Computed values

| Crystal | Space group | Method | Result |
|---|---|---|---|
| monoclinic PtRh6Mo3 | P21/m | r²SCAN | unit cell volume (20 atoms) 285.6 Å³ |
| rhombohedral GaAl3Sb3As | R3m | DFT-LDA | unit cell volume (hexagonal axes) 639.2 Å³; number of formula units Z 3 |
| triclinic CuAg2LaF8 | P-1 | r²SCAN | unit cell volume 174.0 Å³; number of formula units Z 1; volume per atom 14.50 Å³ |
| orthorhombic RuW2Ta3 | Cmm2 | optB88-vdW | unit cell volume 199.9 Å³; number of atoms in the cell 12 |
| trigonal zirconium ditelluride (ZrTe2) | P-3m1 | DFT-LDA | unit cell volume (Z = 1) 85.62 Å³ |
| rhombohedral In2TeS | R3m | HSE06+D3 | unit cell volume (hexagonal axes) 379.3 Å³; number of formula units Z 3 |
| Ru2VGe | Fm-3m | rVV10 | unit cell volume (Z = 4) 223.5 Å³; volume per atom 13.97 Å³ |
| trigonal Mn2NaRb3Br8 | P-3m1 | r²SCAN+U+rVV10 | unit cell volume 487.8 Å³; number of formula units Z 1 |
| orthorhombic IrSb2O5 | Pbcn | r²SCAN+rVV10 | unit cell volume 452.5 Å³; number of atoms in the cell 32 |
| AlB2-type NbB2 | P6/mmm | PBEsol+SOC | unit cell volume 27.29 Å³; number of formula units Z 1 |
| tetragonal PbScO2Cl | I4mm | r²SCAN | unit cell volume (10 atoms) 179.7 Å³ |
| zinc-blende magnesium sulphide | - | r²SCAN | unit cell volume (8 atoms) 181.5 Å³; volume per atom 22.69 Å³ |
| tetragonal Ga4Ca | I4/mmm | PET-OMAD-S (machine-learned potential) | unit cell volume 196.2 Å³; number of atoms in the cell 10; volume per atom 19.62 Å³ |
| rhombohedral ZnBe3S2Te2 | R3m | PBEsol+D3(BJ) | unit cell volume (hexagonal axes) 449.9 Å³; number of atoms in the cell 24 |
| orthorhombic Sn2ScAuO6 | Pmm2 | PET-MAD-S 1.6 (machine-learned potential) | unit cell volume (Z = 1) 134.4 Å³ |
| monoclinic HfLi2K2S4 | C2/m | r²SCAN | unit cell volume 384.2 Å³; number of atoms in the cell 18 |